r2SCAN predicts that Ta6Zn7 (space group R-3m) has a cell volume (hexagonal axes) of 595.1 Å³ and a number of atoms in the cell of 39.